Calculated properties

r2SCAN meta-GGA gives the La-Pd-Al compound La$_{3}$Pd$_{3}$Al$_{8}$ (Immm) a modulus of rigidity (G) of 52.4 GPa, an elastic modulus of 131 GPa, a Poisson's ratio (μ) of 0.25, a theoretical density of 5.57 g/cm^3, an inverse volume compressibility of 85.1 GPa and a universal elastic anisotropy index of 0.28.
r2SCAN meta-GGA gives the Cu-Pt-Al compound Cu$_{2}$PtAl (I$\bar{4}$m2) a modulus of rigidity (G) of 54.5 GPa, an elastic modulus of 149 GPa, a Poisson's ratio (μ) of 0.37, a theoretical density of 11.2 g/cm^3, an inverse volume compressibility of 183 GPa and a universal elastic anisotropy index of 1.6.
r2SCAN meta-GGA gives silver metaborate (AgBO$_{2}$) (Cc) a modulus of rigidity (G) of 11 GPa and an elastic modulus of 29 GPa.
r2SCAN meta-GGA gives the Fe-V-Ga compound Fe$_{2}$VGa (Fm$\bar{3}$m) a modulus of rigidity (G) of 97.0 GPa, an elastic modulus of 242 GPa, a Poisson's ratio (μ) of 0.25, a theoretical density of 7.93 g/cm^3, an inverse volume compressibility of 159 GPa and a universal elastic anisotropy index of 0.60.